First-principles data

DFT-r2SCAN gives Cr6SnSi [P-3] a unit cell volume (24 atoms) of 296.7 Å³.
DFT-r2SCAN gives CuFeO2 (cuprous ferrite) [P4_12_12] a volume of the unit cell (16 atoms) of 197.1 Å³.
DFT-r2SCAN gives Ni4Ag2Si7 [C2/m] a volume of the unit cell (26 atoms) of 359.8 Å³ and a volume per atom of 13.84 Å³.
DFT-r2SCAN predicts that Sr2CuO2F [R-3m] has a cell volume (hexagonal axes) of 328.9 Å³, a number of atoms in the cell of 18 and a volume per atom of 18.27 Å³.
DFT-PBEsol gives Y4Os2Ni2SiGe7 [Cm] a unit cell volume of 575.8 Å³ and a number of formula units Z of 2.
DFT-r2SCAN predicts that Nb6MoW5 [Imm2] has a unit cell volume of 401.4 Å³ and a number of formula units Z of 2.
MACE-MPA-0 (machine-learned potential) predicts that Al2VCr2N5 [R3m] has a unit cell volume (hexagonal axes, 30 atoms) of 257.1 Å³.
DFT-PBEsol predicts that Ga2STe2 [Imm2] has a volume of the unit cell of 279.9 Å³ and a number of formula units Z of 2.